Formula	Space group	Functional	Remark	Result
MgHgF$_3$	Pm-3m	WC	-	cell volume V (Z = 1) 63.18 Å³
C14H24Si2	C2/m	rVV10	doubtful: two programs disagree under rVV10	cell volume V 746.5 Å³; number of formula units Z 2
NbV$_3$S$_8$	Cm	r2SCAN meta-GGA	-	cell volume V (24 atoms) 466.8 Å³
Y2CoRh	P4/mmm	r2SCAN meta-GGA	-	cell volume V (4 atoms) 78.88 Å³